DFT results

## LiBaMgGaSiN4 (P42)
r²SCAN+rVV10 results
unit cell volume (36 atoms): 448.2 Å³
volume per atom: 12.45 Å³

## MgNiO10SnTi3 (No. 2)
DFT-HSE06 results
cell volume V (Z = 2): 373.1 Å³

## Al5Fe2Ta (No. 139)
DFT-r2SCAN results
unit cell volume (16 atoms): 225.1 Å³

## C40 MoSi2
PBE+D2 results
volume of the conventional unit cell: 119.1 Å³
number of atoms in the cell: 9